DFT results

Q: What does DFT-LDA give for Al3PAs2 (space group Imm2, No. 44)?
A: The unit cell volume is 258.7 Å³ and the number of atoms in the cell is 12.

Task: estimate the DFT (r2SCAN) result for RbDyO2 (space group R-3m, No. 166).
Answer: volume of the unit cell (hexagonal axes, Z = 3) 204.7 Å³